MgCuAs (P4/nmm), type: half-Heusler by the RPA on a second structure type (on r2SCAN's orbitals) -> relative energy of the half-Heusler form by the RPA 44 meV per atom